CsDyO2 [R-3m], in the unit cell of RbDyO2 by HSE06 → magnetization M 1.25 μB/atom
Ba5Pt5Zn2 [C2/m] by r2SCAN → λ_dip (reflectance) 480 nm, reflectance at the dip 41 %
Fe3Ni3Pd2 [Pmmm] by r2SCAN → Pd magnetic moment 0.34 μ_B
Rh5CuAl6 [Immm] by r2SCAN → CIELAB lightness L* 75, CIELAB a* 4, CIELAB b* 11, chroma C* 12
Nb2Te3O11 [P2_12_12] by r2SCAN → average volume of niobium atoms by Bader partitioning 9.3 Å3, average volume of tellurium atoms by Bader partitioning 18.1 Å3, average volume of oxygen atoms by Bader partitioning 15.9 Å3
Ca2AuZn3Ge4 [P-4m2] by r2SCAN → 400–700 nm absorption cross section per volume of a sphere in water in the small-particle limit 14 μm²/μm³, 700–1350 nm absorption cross section per volume of a sphere in water in the small-particle limit 5.0 μm²/μm³
BaSrGeO4 [P2_12_12_1], evaluated at temperature T = 300 K by r2SCAN → 100 × F_cubic/F_harmonic at classical thermal displacements 17, 100 × τ_4ph⁻¹/τ_total⁻¹ for heat-carrying modes 18, tunnelling contribution as a percentage of thermal conductivity 37
CsTl2LaF6 [R3] by r2SCAN → electron effective mass in the ab plane 0.69 m_0, me* along c 0.59 m_0
HfZnPN [R-3m] by r2SCAN → energy above the ground-state hull 40 meV atom⁻¹, crystal binding energy relative to isolated atoms 5.08 eV per atom, crystallographic density Dx 8.07 g/cm^3, formation energy E_f calculated with spin–orbit coupling (SOC) -1.078 eV per atom
Sc13Os3Br16 [Pnnm], 189Os Mössbauer spectrum by r2SCAN+rVV10 → average isomer shift relative to a ¹⁸⁹Ir source -1.84 mm/s
SrAu2As4 [Fddd] by r2SCAN+rVV10 → onset of interband transitions 0.75 eV, total solar absorptance of an opaque surface 58 %, luminous transmittance of a 10 nm thick film 26 %, spectral width of the indefinite-permittivity range 0.00 eV, mean ε2 over 800–2500 nm (interband only, no Drude term) 1.9
MgPdAl [Pbcm] by r2SCAN → intraband plasma frequency 4.96 eV, root mean square (RMS) electron velocity on the Fermi surface 7.95 ×10⁵ m/s, electrical resistivity times electron MFP 17.0 ×10⁻¹⁶ Ω m², smallest intraband plasma frequency 3.77 eV, max. plasma freq. 5.52 eV, ρλ product along the best axis 13.2 ×10⁻¹⁶ Ω m²